First-principles data

Q: What does SevenNet-l3i5 (machine-learned potential) give for SrCu3InTe4 [#40]?
A: The cell volume V is 1016 Å³ and the number of atoms in the cell is 36.

Task: estimate the rev-vdW-DF2 result for InSeF [#12].
Answer: conventional cell volume (Z = 4) 258.6 Å³

Task: estimate the RPBE result for CuHg(SeO3)2 [#14] (remark: it relaxed far from the starting structure).
Answer: unit cell volume 924.8 Å³ and number of formula units Z 4

Task: estimate the r²SCAN result for HfPd2Al5 [#139].
Answer: volume of the unit cell (16 atoms) 249.1 Å³ and volume per atom 15.57 Å³

Q: What does r²SCAN give for Ti4MoAl3 [#123]?
A: The cell volume V (8 atoms) is 128.1 Å³ and the volume per atom is 16.02 Å³.

Q: What does r²SCAN give for TiMn6Ge6 [#191]?
A: The volume of the unit cell (Z = 1) is 180.8 Å³.

Task: estimate the LDA result for MgSO4 [#82].
Answer: cell volume 197.7 Å³ and number of atoms in the cell 12

Q: What does SevenNet-0 (machine-learned potential) give for Pt4Ge3Si3 [Pm]?
A: The unit cell volume (20 atoms) is 346.5 Å³.

Task: estimate the SevenNet-0 (machine-learned potential) result for LiCoGa2 [#225].
Answer: volume of the conventional unit cell 203.8 Å³ and number of formula units Z 4

Q: What does SevenNet-l3i5 (machine-learned potential) give for BaSrZr2O6 [Imm2]?
A: The volume of the conventional unit cell is 297.8 Å³, the number of atoms in the cell is 20 and the volume per atom is 14.89 Å³.

Task: estimate the r²SCAN result for Sb2Al2NAs3 [#115].
Answer: cell volume V (8 atoms) 189.4 Å³

Task: estimate the r²SCAN result for AgScHfO4 [#62].
Answer: unit cell volume 346.9 Å³ and number of formula units Z 4

Task: estimate the r²SCAN+D3(BJ) result for ZrCl2I2 [C2/c].
Answer: conventional cell volume 696.2 Å³ and number of atoms in the cell 20

Q: What does HSE give for MgZnAl2GeTe3 [#25]?
A: The unit cell volume is 231.7 Å³ and the number of formula units Z is 1.

Q: What does MACE-MPA-0 (machine-learned potential) give for Zn2GaAl [Pmma]?
A: The volume of the conventional unit cell is 131.1 Å³ and the number of atoms in the cell is 8.

Q: What does HSE give for NaAgPa2N4 [#164]?
A: The unit-cell volume is 129.8 Å³ and the number of atoms in the cell is 8.

Q: What does GGA-PBEsol give for ordered Mg0.25Zn0.75S0.75Se0.25 [#160]?
A: The volume of the unit cell (hexagonal axes, 24 atoms) is 499.0 Å³ and the volume per atom is 20.79 Å³.

Q: What does r²SCAN give for Pd5CuZn3 [#162]?
A: The unit cell volume is 249.8 Å³ and the number of atoms in the cell is 18.

Q: What does r²SCAN+rVV10 give for (SF3)(BF4) [#198]?
A: The volume of the unit cell (36 atoms) is 673.9 Å³ and the volume per atom is 18.72 Å³.

Task: estimate the GGA-PBEsol result for V2Mo2Ge3Si5 [#38].
Answer: volume of the conventional unit cell 325.1 Å³ and number of formula units Z 2

Q: What does r²SCAN give for ZB GaAs?
A: The volume of the unit cell (8 atoms) is 181.9 Å³.

Q: What does PET-OMat-S (machine-learned potential) give for Ta2NbGe4Si2 [#21]?
A: The cell volume is 285.8 Å³, the number of formula units Z is 2 and the volume per atom is 15.88 Å³.

Q: What does r²SCAN give for Yb(NO2)2Cl [#7]?
A: The cell volume V (Z = 2) is 286.7 Å³.

Q: What does r²SCAN give for IrCo5Ni4 [#156]?
A: The cell volume is 112.5 Å³, the number of formula units Z is 1 and the volume per atom is 11.25 Å³.